First-principles data

At the Boltzmann equation in r2SCAN+U level, PtVO4 in #109 shows a r2SCAN+U average phonon linewidth-to-frequency ratio at 300 K of 1.0 %.